Task: estimate the r²SCAN+rVV10 result for non-crystalline HfO$_{2}$-Al$_{2}$O$_{3}$-ZrO$_{2}$ (molar ratio 69.5:22:8.5) (remark: a learned potential made the glass; this method failed its lab check; its conductivities tend to be low).
Answer: AF thermal conductivity at room temperature 0.877 W/(m·K) and thermal diffusivity at room temperature 0.349 mm²/s

Task: estimate the r²SCAN+U+rVV10 result for KTlFe2Br8 [P-1].
Answer: energy above the ground-state hull 39 meV per atom, mass density 3.93 g/cm^3 and spin-orbit-corrected formation energy per atom -0.898 eV atom⁻¹

Task: estimate the r²SCAN result for Br1 Gd1 O3 Se1 [Pnma].
Answer: largest spin magnetic moment in an atom-centered sphere 6.85 Bohr magnetons, average spin splitting in the highest 1 eV of occupied states 0.008 eV, average spin splitting in the lowest 1 eV of unoccupied states 0.005 eV and energy difference E$_{non}$-AM − E$_{AM}$ between the most stable non-altermagnetic and altermagnetic orders 0.0 meV per magnetic atom

Q: What does HSE06 give for F4 Mg1 Sn1 [P$\bar{1}$]?
A: The theoretical smallest direct gap is 4.84 eV, the theoretical band gap including spin-orbit coupling is 4.64 eV and the theoretical smallest direct gap including spin–orbit coupling (SOC) is 4.80 eV.

Q: What does r²SCAN+rVV10 give for Cs1 Mo1 Rb1 Se4 [P2$_{1}$/m]?
A: The hole mass along the b-axis is 0.59 m0, the effective hole mass along a direction 4° from the a axis is 1.1 m0 and the hole effective mass m$_{h}$* at 4° from the (001) normal is 20 m0.

Task: estimate the r²SCAN result for Ca4MgZn3 [R-3m].
Answer: volume per atom 25.9 Å3/atom

Q: What does r²SCAN+rVV10 shifted to the HSE06 gap give for Bi1 Ga1 Se5 Sr2 [Cmc2$_{1}$]?
A: The n(0) is 2.77, the electronic contribution to the dielectric constant is 7.67, the index of refraction n for 589 nm light is 3.14, the birefringence Δn at long wavelengths is 0.085, the Δn at 589 nm is 0.112 and the direct absorption onset at α = 1 μm⁻¹ is 2.14 eV.

Task: estimate the DD-RSH-CAM result for interstitial Cr in rhombohedral BaTiO3 [R3m].
Answer: (+3/+2) triple donor level above the valence band 2.08 eV and (+3/+2) triple donor level below the conduction band 3.14 eV

Task: estimate the r²SCAN result for Pd2CuZn6 [P6/mmm].
Answer: lightness (L*) 81, colour parameter a* 4, CIELAB b* 10 and CIELAB chroma C* 11

Task: estimate the r²SCAN result for Pb5 Sc6 [Ibam].
Answer: ratio of absorption cross-section to particle volume for a small sphere suspended in water at wavelengths of 400 to 700 nm 14 μm²/μm³ and ratio of absorption cross-section to particle volume for a small sphere suspended in water at wavelengths of 700 to 1350 nm 4.7 μm²/μm³

Q: What does r²SCAN+U give for Ba3 Nb2 O9 Ti1 [P$\bar{3}$m1]?
A: The avg. Bader charge (Ba) is 1.57 e, the avg. Bader charge (Ti) is 2.18 e, the avg. Bader charge (Nb) is 2.58 e and the avg. Bader charge (O) is -1.34 e.

Task: estimate the r²SCAN+rVV10 result for O7 Ta2 W1 [P2/c].
Answer: theoretical smallest direct gap 0.65 eV

Q: What does r²SCAN+rVV10 give for CsAgCl4 [C2/c]?
A: The electron effective mass m* is 2.60 m0.

Q: What does diffusion Monte Carlo on cohesion (with LDA's fixed nodes, against r²SCAN) give for SiSeBr2 [Pna21]?
A: The DMC correction to E$_{coh}$ is 0.08 eV atom⁻¹.

Q: What does r²SCAN give for Ga1 Ir2 Sc1 [P4/mmm]?
A: The enthalpy of formation is -0.82 eV atom⁻¹.

Task: estimate the revTPSS result for α-BiB3O6 [C2] (remark: doubtful: it includes the strain energy of another functional's geometry).
Answer: enthalpy of formation -2.12 eV atom⁻¹

Q: What does SCAN give for Nb6 Pb1 Ti1 [Amm2]?
A: The electronic density of states near the Fermi level (within about 0.2 eV) is 1.001 states/eV per atom.

Task: estimate the PBEsol result for Ti$_{2}$GaN MAX phase.
Answer: electron-phonon resistivity at 300 K 20.4 uOhm cm

Q: What does r²SCAN shifted to the HSE06 gap give for PuHO [P4/nmm]?
A: The theoretical absorption edge offset above E$_{g}$ is 0.02 eV, the direct absorption onset at α = 10 μm⁻¹ is 2.24 eV, the coefficient of direct absorption for 589 nm light is 0.00 per μm and the photovoltaic efficiency limit of a 0.5 μm film from direct optical transitions is 17.6 %.

Task: estimate the HSE06+SOC result for electrons in BeCdSi2As4 [I-4].
Answer: absolute Seebeck coefficient S(T = 300 K) at doping level N = 1e+18 cm⁻³ -526 μV/K, absolute Seebeck coefficient S(T = 300 K) at doping level N = 1e+19 cm⁻³ -330 μV/K, absolute Seebeck coefficient S(T = 300 K) at doping level N = 1e+20 cm⁻³ -150 μV/K and absolute Seebeck coefficient S(T = 300 K) at doping level N = 1e+21 cm⁻³ -50 μV/K

Task: estimate the r²SCAN with HSE06 band edges result for O vacancy in GaVO4 [C2/m] (site 4i at 0.14 0 1.0).
Answer: spectral width of the emission at room temperature (h⁺ capture, initial q = +1) 0.58 eV

Q: What does r²SCAN give for Ag2 Cr2 S6 Si1 [C2/m]?
A: The C$_{11}$ is 141 GPa, the C$_{12}$ is 34.3 GPa, the C$_{13}$ is 37.1 GPa, the C$_{22}$ is 118 GPa, the C$_{23}$ is 11.0 GPa and the C$_{33}$ is 162 GPa.

Task: estimate the r²SCAN result for Sc2CSb [R-3m].
Answer: bare intraband plasma frequency ħω_p 4.52 eV, smallest principal Drude plasma energy ħω_p 1.42 eV, lowest plasmon excitation energy 13.92 eV, LSPR quality factor −ε′/ε″ (λ = 633 nm) 0.07 and solar absorptivity of the opaque material 44 %

Task: estimate the r²SCAN result for Al1 C1 Mn1 Y2 [P4/mmm].
Answer: total magnetic moment per atom 0.00 Bohr magnetons per atom

Task: estimate the r²SCAN result for La6PdGe2 [P-62m] (remark: metallic, and in good metals electrons carry most of the heat).
Answer: B/G ratio 2.88, v$_{l}$ 3.24 km s⁻¹, shear-wave speed c$_{s}$ 1.58 km s⁻¹, average sound speed v$_{avg}$ 1.77 km s⁻¹, Debye temperature 171 K and minimum lattice thermal conductivity κ$_{min}$ 0.37 W/(m·K)

Task: estimate the r²SCAN result for a neutral Te-on-Pb antisite defect (Te$_{\mathrm{Pb}}$) (site 2 of 4) in Pb7 Se1 Te6 [I4/mmm] (28-atom simulation cell, with respect to the elemental phases) (remark: doubtful).
Answer: formation energy 1.70 eV

Q: What does r²SCAN+U give for CoFeSbO6 [P-31c]?
A: The spontaneous magnetization is 0.76 T.

Task: estimate the PBEsol result for Ru3 Si2 Zr1 [P6/mmm].
Answer: softest optical mode frequency at q = 0 (negative if unstable) 15.29 1/cm

Task: estimate the r²SCAN with HSE06 band edges result for a C-on-O substitution (C$_{\mathrm{O}}$) in Ir1 O9 V3 [C2/c] (8f site at (0.1, 0.39, 0.91)) (remark: further charges may be stable).
Answer: unpaired-spin count for q = +2 0.00 and unpaired-spin count for q = +1 1

Task: estimate the HSE06 result for Ca2 Mn1 O3 [I4/mmm].
Answer: theoretical electronic band gap 3.92 eV

Task: estimate the r²SCAN result for Ir1 Pt2 Rh1 [R3m].
Answer: rhodium 4d density of states at the Fermi energy per eV per rhodium atom 1.67, iridium 5d density of states at the Fermi energy per eV per iridium atom 1.33 and platinum 5d density of states at the Fermi energy per eV per platinum atom 1.25

Task: estimate the r²SCAN result for B2 C1 S3 Zr6(100) surface [C2/m] (thickness t = 7.5 Å).
Answer: vacuum work function 3.59 eV